## K3LiPd2O6 [C2/m, No. 12]
HSE06 results
calculated band gap: 2.97 eV

## Cu3In3SiSe8 [P-4]
HSE06 results
calculated band gap: 1.47 eV

## YScGaN3 [Imm2, No. 44], under 5 GPa
LDA results
calculated band gap: 0.79 eV

## C16H16Cl2N4 [P-1, No. 2]
HSE06 results
calculated band gap: 3.68 eV

## Ba2YGaS5 [P-1, No. 2]
HSE06 results
calculated band gap: 2.98 eV

## Hg3S2Se [P63mc], +1% biaxial strain in the (0001) plane
B1WC results
calculated band gap: 0.00 eV

## Co2GaF7 [C2/c, No. 15]
r2SCAN+U results
calculated band gap: 3.89 eV

## C8H8HgN4S2 [Fdd2, No. 43]
HSE06 results
calculated band gap: 3.85 eV

## SrMgCu2H6 [C2/c, No. 15]
r²SCAN results
calculated band gap: 1.48 eV

## SnAsSe3 [P63mc]
HSE06 results
calculated band gap: 0.00 eV

## Ag7Au [C2/m, No. 12], same cell size and shape as Ag7Cu
PBEsol results
calculated band gap: 0.00 eV

## C4H8Cl2N8Zn [P-1]
HSE06 results
calculated band gap: 5.84 eV